Calculated properties

Task: estimate the r2SCAN+rVV10 with HSE06 band edges result for a v_Cd center in Cd₃SeS₂ (Fdd2, No. 43) (Wyckoff position 16b at (0.01, 0.08, 0.5), most favourable chemical potential limit for the defect) (remark: further charges may be stable).
Answer: formation energy with Fermi level in mid gap 2.01 eV

Task: estimate the r2SCAN with HSE06 band edges result for a N_O center in B₂O₃-II (Wyckoff position 8b at (0.21, 0.13, 0.35), most favourable chemical potential limit for the defect) (remark: further charges may be stable).
Answer: formation energy with Fermi level in mid gap -0.06 eV

Q: What does r2SCAN with HSE06 band edges give for N vacancy in GaAl2N3 (Cm) (site 2a at 0.85 0 0.82, in the growth that favours it most) (remark: further charges may be stable)?
A: The formation energy with Fermi level in mid gap is 1.96 eV.

Task: estimate the r2SCAN with HSE06 band edges result for a Mg_Al center in TiAl₂MgO₆ (R3, No. 146) (under growth conditions most conducive to the defect, on the 3a site at (0, 0, 0.71)) (remark: further charges may be stable).
Answer: formation energy with Fermi level in mid gap 0.37 eV